DFT results

Formula	Space group	Functional	Result
GaTaSCl₄	C2	rVV10	unit cell volume (14 atoms) 363.0 Å³
SrCa2Pd	Cmcm	DFT (PBEsol)	unit cell volume 515.5 Å³; number of formula units Z 4
V₅Hf	P3̄m1	PET-MAD-S 1.6 (machine-learned potential)	unit cell volume (Z = 1) 89.32 Å³
K2H2S	C2/c	DFT (PBEsol)	unit cell volume 392.4 Å³; number of atoms in the cell 20; volume per atom 19.62 Å³